DFT results

With HSE06+SOC, we obtain for TaFeP (space group Pnma) a relaxation-time-normalized electrical conductivity of the undoped crystal parallel to the a axis at 300 K of 59 ×10¹⁸ per Ω m s, a relaxation-time-normalized electrical conductivity of the undoped crystal parallel to the a axis at 600 K of 59 ×10¹⁸ per Ω m s, a relaxation-time-normalized electrical conductivity of the undoped crystal parallel to the a axis at 900 K of 59 ×10¹⁸ per Ω m s, an intrinsic electrical conductivity in the b direction divided by the relaxation time at 300 K of 130 ×10¹⁸ per Ω m s, an intrinsic electrical conductivity in the b direction divided by the relaxation time at 600 K of 130 ×10¹⁸ per Ω m s and an intrinsic electrical conductivity in the b direction divided by the relaxation time at 900 K of 130 ×10¹⁸ per Ω m s.
Calculations on Ag2ZnSnTe3S (space group #8) with r2SCAN+SOC (remark: The undoped crystal's own electrons and holes change the coefficient by 10 μV/K or more up to 10¹⁹ per cm³ at 300 K, up to 10²⁰ at 600 K and up to 10²⁰ at 900 K, and the second set's often at heavier doping and lower temperature too. Those values, of which some even have their sign reversed, hang on the gap, and on giving electrons and holes the same relaxation time. r2SCAN usually makes a gap too narrow. HSE06 gives these bands a gap of 0.39 eV) yield a relaxation-time-normalized electrical conductivity of the undoped crystal along its most conductive axis at 300 K of 0.77 ×10¹⁸ per Ω m s, a relaxation-time-normalized electrical conductivity of the undoped crystal along its most conductive axis at 600 K of 2.9 ×10¹⁸ per Ω m s, a relaxation-time-normalized electrical conductivity of the undoped crystal along its most conductive axis at 900 K of 6.8 ×10¹⁸ per Ω m s, an undoped σ/τ along the second-best conducting axis at 300 K of 0.33 ×10¹⁸ per Ω m s, an undoped σ/τ along the second-best conducting axis at 600 K of 1.4 ×10¹⁸ per Ω m s and an undoped σ/τ along the second-best conducting axis at 900 K of 3.6 ×10¹⁸ per Ω m s.
Calculations on vanadium diarsenide (space group #12) with r2SCAN+SOC (remark: The undoped crystal's own electrons and holes change the coefficient by 10 μV/K or more up to 10²¹ per cm³ at 300 K, up to 10²¹ at 600 K and up to 10²¹ at 900 K, and the second set's often at heavier doping and lower temperature too. Those values, of which some even have their sign reversed, hang on the overlap, and on giving electrons and holes the same relaxation time. r2SCAN can close a real gap. HSE06 gives these bands no gap) yield an intrinsic conductivity per relaxation time σ/τ at 300 K along the least conductive axis of 17 ×10¹⁸ per Ω m s, an intrinsic conductivity per relaxation time σ/τ at 600 K along the least conductive axis of 23 ×10¹⁸ per Ω m s and an intrinsic conductivity per relaxation time σ/τ at 900 K along the least conductive axis of 30 ×10¹⁸ per Ω m s.
With HSE06+SOC, we obtain for lanthanum disulfide (space group #62) a σ/τ (undoped, 900 K) of 0.0027 ×10¹⁸ per Ω m s.
With HSE06+SOC, we obtain for MoZn7 (space group #225) a σ/τ (undoped, 300 K) of 460 ×10¹⁸ per Ω m s, a σ/τ (undoped, 600 K) of 460 ×10¹⁸ per Ω m s and a σ/τ (undoped, 900 K) of 460 ×10¹⁸ per Ω m s.
Calculations on SrCuBi (space group #194) with r2SCAN+SOC (remark: The undoped crystal's own electrons and holes change the coefficient by 10 μV/K or more up to 10¹⁹ per cm³ at 300 K, up to 10²⁰ at 600 K and up to 10²⁰ at 900 K, and the second set's often at heavier doping and lower temperature too. Those values, of which some even have their sign reversed, hang on the overlap, and on giving electrons and holes the same relaxation time. r2SCAN can close a real gap) yield a σ/τ (undoped, 300 K) of 6.9 ×10¹⁸ per Ω m s, a σ/τ (undoped, 600 K) of 10 ×10¹⁸ per Ω m s and a σ/τ (undoped, 900 K) of 15 ×10¹⁸ per Ω m s.
Calculations on LaAlTe2 (space group #6) with HSE06+SOC yield a σ/τ (undoped, 300 K) of 2.4e-05 ×10¹⁸ per Ω m s, a σ/τ (undoped, 600 K) of 0.016 ×10¹⁸ per Ω m s and a σ/τ (undoped, 900 K) of 0.19 ×10¹⁸ per Ω m s.
With r2SCAN+SOC, we obtain for ordered Sb2Te1.5Se1.5 (space group #8) (remark: The undoped crystal's own electrons and holes change the coefficient by 10 μV/K or more up to 10¹⁸ per cm³ at 300 K, up to 10¹⁹ at 600 K and up to 10²⁰ at 900 K, and the second set's often at heavier doping and lower temperature too. Those values hang on the gap, and on giving electrons and holes the same relaxation time. r2SCAN usually makes a gap too narrow. HSE06 gives these bands a gap of 0.06 eV) a relaxation-time-normalized electrical conductivity of the undoped crystal along its most conductive axis at 300 K of 0.38 ×10¹⁸ per Ω m s, a relaxation-time-normalized electrical conductivity of the undoped crystal along its most conductive axis at 600 K of 1.3 ×10¹⁸ per Ω m s, a relaxation-time-normalized electrical conductivity of the undoped crystal along its most conductive axis at 900 K of 3.4 ×10¹⁸ per Ω m s, an undoped σ/τ along the second-best conducting axis at 300 K of 0.34 ×10¹⁸ per Ω m s, an undoped σ/τ along the second-best conducting axis at 600 K of 1.2 ×10¹⁸ per Ω m s and an undoped σ/τ along the second-best conducting axis at 900 K of 3.2 ×10¹⁸ per Ω m s.
Calculations on BaTl2 (space group P63/mmc) with r2SCAN+SOC (remark: The undoped crystal's own electrons and holes change the coefficient by 10 μV/K or more up to 10²⁰ per cm³ at 300 K, up to 10²⁰ at 600 K and up to 10²¹ at 900 K, and the second set's often at heavier doping and lower temperature too. Those values, of which some even have their sign reversed, hang on the overlap, and on giving electrons and holes the same relaxation time. r2SCAN can close a real gap. HSE06 gives these bands no gap) yield a σ/τ (undoped, 300 K) of 33 ×10¹⁸ per Ω m s, a σ/τ (undoped, 600 K) of 41 ×10¹⁸ per Ω m s and a σ/τ (undoped, 900 K) of 49 ×10¹⁸ per Ω m s.
Calculations on Ge2As2Te5 (space group P-3m1) with r2SCAN+SOC (remark: The undoped crystal's own electrons and holes change the coefficient by 10 μV/K or more up to 10¹⁸ per cm³ at 300 K, up to 10¹⁹ at 600 K and up to 10²⁰ at 900 K, and the second set's often at heavier doping and lower temperature too. Those values hang on the gap, and on giving electrons and holes the same relaxation time. r2SCAN usually makes a gap too narrow. HSE06 gives these bands a gap of 0.37 eV) yield a σ/τ (undoped, 300 K) of 0.098 ×10¹⁸ per Ω m s, a σ/τ (undoped, 600 K) of 2.1 ×10¹⁸ per Ω m s and a σ/τ (undoped, 900 K) of 7.5 ×10¹⁸ per Ω m s.
With r2SCAN+SOC, we obtain for CdZnTeSe (space group R3m) a relaxation-time-normalized electrical conductivity of the undoped crystal parallel to the a axis at 600 K of 0.00018 ×10¹⁸ per Ω m s, a relaxation-time-normalized electrical conductivity of the undoped crystal parallel to the a axis at 900 K of 0.0083 ×10¹⁸ per Ω m s, an undoped conductivity σ along lattice vector c divided by scattering time τ at 600 K of 0.00016 ×10¹⁸ per Ω m s and an undoped conductivity σ along lattice vector c divided by scattering time τ at 900 K of 0.0079 ×10¹⁸ per Ω m s.
Calculations on CaSn5Se6 (space group C2/m) with r2SCAN+SOC (remark: The undoped crystal's own electrons and holes change the coefficient by 10 μV/K or more up to 10¹⁹ per cm³ at 600 K and up to 10¹⁹ at 900 K, and the second set's often at heavier doping and lower temperature too. Those values hang on the gap, and on giving electrons and holes the same relaxation time. r2SCAN usually makes a gap too narrow. HSE06 gives these bands a gap of 0.35 eV) yield an intrinsic conductivity per relaxation time σ/τ at 300 K along the least conductive axis of 0.0064 ×10¹⁸ per Ω m s, an intrinsic conductivity per relaxation time σ/τ at 600 K along the least conductive axis of 0.24 ×10¹⁸ per Ω m s and an intrinsic conductivity per relaxation time σ/τ at 900 K along the least conductive axis of 1.2 ×10¹⁸ per Ω m s.